First-principles data

* intermetallic Pd<sub>4</sub>CuAl (C2/m): r2SCAN meta-GGA elastic constant (C44) 65.0 GPa, elastic constant (C55) 78.6 GPa, elastic constant (C66) 90.4 GPa, elastic constant (C15) -31.7 GPa, elastic constant (C25) 10.1 GPa, elastic constant (C35) 23.6 GPa